Simulation summary

Compound	Symmetry	Theory	Result
Cr2TcAsO6	#1	r2SCAN+U	magnetisation μ_0M 0.41 T
SrFePoO6	#5	r2SCAN+U	magnetisation μ_0M 0.36 T
Cs2LiAmCl6	Fm-3m	r2SCAN+rVV10	magnetisation μ_0M 0.24 T
Tl2LaCeS4	#10	r2SCAN+rVV10	magnetisation μ_0M 0.051 T
NaPbMnCl6	#5	r2SCAN+U+rVV10	magnetisation μ_0M 0.20 T
Ba3CaIrO6	#167	DFT (r2SCAN)	magnetisation μ_0M 0.065 T
LiMnUS4	#74	DFT (r2SCAN)	magnetisation μ_0M 0.45 T; electron spin polarisation at ε_F 100 %
NaAmBO3	#12	DFT (r2SCAN)	magnetisation μ_0M 1.11 T; electron spin polarisation at ε_F 100 %